DFT results

At the r2SCAN+rVV10 level, CaAgBi (space group P6_3/mmc, hexagonal) shows a real part ε1 of the complex permittivity for 633 nm light of 35 and an imaginary part of the dielectric function at 633 nm of 24. According to r²SCAN, rock-salt magnesium selenide (space group Fm-3m, cubic) (-0.75% [111] uniaxial strain) has an energy difference ΔE with respect to the unstrained lattice of 0.434 meV/atom and a σ_uniaxial (tensile > 0) of -0.887 GPa.